Computed values

[r2SCAN-L] TiGe (P2₁3): volume of the conventional unit cell (Z = 4) = 131.0 Å³, volume per atom = 16.38 Å³
[GFN1-xTB (tight binding)] GaAl5As6 (Pm): volume of the conventional unit cell (12 atoms) = 264.6 Å³
[PBEsol] LaCu₂Si₂ (I4/mmm): volume of the conventional unit cell (10 atoms) = 166.0 Å³
[PBE] Pd6GeSi2 (P-6): volume of the conventional unit cell = 134.0 Å³, number of formula units Z = 1
[r2SCAN] Fe5Co (Cmmm): volume of the conventional unit cell = 138.2 Å³, number of atoms in the cell = 12
[PET-OMAD-S (machine-learned potential)] zircon-type LuPO₄ (I4₁/amd): volume of the conventional unit cell = 281.1 Å³, number of atoms in the cell = 24
[PET-MAD-S 1.6 (machine-learned potential)] BaSnGe₂ (Cmcm): volume of the conventional unit cell (Z = 4) = 449.1 Å³
[r2SCAN+D4] Mg₂Pb (Fm3̄m): volume of the conventional unit cell = 315.2 Å³, number of atoms in the cell = 12
[r2SCAN+rVV10] In₃Ga₃As₂Se₆ (Pm): volume of the conventional unit cell = 373.8 Å³, number of formula units Z = 1
[r2SCAN] Ni₂PdSi (Cmcm): volume of the conventional unit cell (16 atoms) = 193.0 Å³, volume per atom = 12.06 Å³
[HSE06] MgCd3Zn2Te2Se4 (Cm): volume of the conventional unit cell (24 atoms) = 685.2 Å³, volume per atom = 28.55 Å³
[r2SCAN] Be2Zn (Fd-3m): volume of the conventional unit cell = 235.6 Å³, number of atoms in the cell = 24